Computed values

1. wurtzite GaN (space group P63mc), As on N's site next to Zn on Ga's site: HSE (remark: As_N–Zn_Ga(+3) can rearrange into a lower defect; As_N–Zn_Ga can rearrange into a lower defect) total spin moment for q = +3 0 Bohr magnetons